Calculated properties

Formula & Space group & Case & Theory & Maximum first-shell Fe–neighbour separation r$_{max}$ [Å] & (V − V$_0$)/V$_0$ [%] \\
\hline
Fe$_2$Pt & C2/m & external pressure of 9 GPa & DFT-PBEsol & 2.994 & -3.797 \\